Simulation summary

DFT-r2SCAN gives α-manganese monosulfide (space group No. 225) (remark: not the ground state) a volume of the unit cell (8 atoms) of 142.2 Å³. DFT-HSE06 gives TaPdAl (space group I4mm) a volume of the unit cell of 92.36 Å³ and a number of formula units Z of 2. DFT-r2SCAN gives InPtIrSb (space group No. 31) a volume of the unit cell of 159.3 Å³ and a number of formula units Z of 2. r2SCAN+rVV10 predicts that IrSn₂TlS₆ (space group No. 12) has a volume of the unit cell (20 atoms) of 516.4 Å³. DFT (LDA) gives Sr2HfNbO6 (space group P4/mmm) a volume of the unit cell (Z = 1) of 130.6 Å³. DFT-r2SCAN predicts that ZnSc3Ga3O10 (space group P2/m) has a volume of the unit cell (34 atoms) of 377.7 Å³. DFT-PBEsol gives ordered Sn₀.₅Si₀.₅O₂ (space group No. 5) a volume of the unit cell of 424.7 Å³, a number of atoms in the cell of 24 and a volume per atom of 17.69 Å³. DFT-r2SCAN predicts that Ti₂CoY₂N₅ (space group No. 63) has a volume of the unit cell (Z = 4) of 462.0 Å³. r2SCAN+rVV10 predicts that WInBiSe₅ (space group No. 2) has a volume of the unit cell of 1607 Å³ and a number of formula units Z of 8. DFT-r2SCAN predicts that Au2Ga2SeTe3 (space group C2) has a volume of the unit cell (16 atoms) of 458.6 Å³. r2SCAN+rVV10 gives CuSrSi (space group No. 194) a volume of the unit cell (6 atoms) of 134.2 Å³ and a volume per atom of 22.36 Å³. r2SCAN+rVV10 gives ReTe2 (space group P21/c) a volume of the unit cell (Z = 4) of 275.9 Å³. MACE-MPA-0 (machine-learned potential) predicts that Zn₂SSe (space group No. 115) has a volume of the unit cell of 87.75 Å³, a number of formula units Z of 1 and a volume per atom of 21.94 Å³. DFT-r2SCAN gives silver aluminum diselenide (space group No. 33) a volume of the unit cell (Z = 4) of 395.2 Å³. MACE-MPA-0 (machine-learned potential) gives AlGa₂Co₆ (space group No. 12) a volume of the unit cell (18 atoms) of 213.2 Å³ and a volume per atom of 11.85 Å³. DFT-r2SCAN gives barium uranate (space group No. 57) a volume of the unit cell (Z = 4) of 389.5 Å³.